DFT results

| Crystal | Space group | Theory | Remark | Result |
|---|---|---|---|---|
| V2TeO6 | P4_2/mnm | PBE+U | - | volume of the conventional unit cell (Z = 2) 202.1 Å³ |
| tetragonal PbTiO3 | - | DFT (PBE) | doubtful: it relaxed to a cell whose proportions differ from the given one's by over 8% | volume of the conventional unit cell 70.37 Å³; number of formula units Z 1 |
| Al3InAs4 | P-43m | SevenNet-l3i5 (machine-learned potential) | - | conventional cell volume 200.5 Å³; number of formula units Z 1 |
| Nb2TaGeO8 | Pmm2 | DFT (PBEsol) | - | unit cell volume (Z = 1) 126.0 Å³; volume per atom 10.50 Å³ |
| Na5Mn4O10 | P1 | r²SCAN+U | - | unit cell volume (19 atoms) 197.0 Å³ |
| NiPtSi4 | P4/mmm | DFT (r2SCAN) | - | volume of the unit cell 87.14 Å³; number of atoms in the cell 6 |
| TiTaNb2N4 | R-3m | DFT (PBEsol) | - | cell volume V (hexagonal axes) 245.2 Å³; number of atoms in the cell 24; volume per atom 10.22 Å³ |
| PtAg3 | Pm-3m | MACE-MPA-0 (machine-learned potential) | - | conventional cell volume 68.91 Å³; number of atoms in the cell 4 |
| SiTe2 | Ibam | r²SCAN+D4 | - | unit cell volume 422.5 Å³; number of atoms in the cell 12; volume per atom 35.21 Å³ |
| Hf2GeTiO8 | P-4m2 | DFT (PBE) | - | cell volume V 129.4 Å³; number of formula units Z 1; volume per atom 10.79 Å³ |
| InGaMgO4 | R3m | hybrid DFT (HSE06) | - | unit cell volume (hexagonal axes) 243.3 Å³; number of atoms in the cell 21 |
| Ag3AuCu2Ga4 | Amm2 | PET-OMat-S (machine-learned potential) | - | unit cell volume 327.4 Å³; number of formula units Z 2 |
| KHfO3 | C2/m | DFT (r2SCAN) | - | volume of the conventional unit cell (Z = 4) 283.5 Å³ |
| Li2CP2 | I4/mmm | MACE-MPA-0 (machine-learned potential) | doubtful: it relaxed to a cell whose proportions differ from the given one's by over 8% | unit cell volume 233.5 Å³; number of formula units Z 2 |
| PbSnSSe | C2/m | DFT (PBEsol) | - | unit cell volume 413.4 Å³; number of atoms in the cell 16 |
| Zr2IrNi3 | R-3m | DFT (PBEsol) | - | conventional cell volume (hexagonal axes, 18 atoms) 256.5 Å³; volume per atom 14.25 Å³ |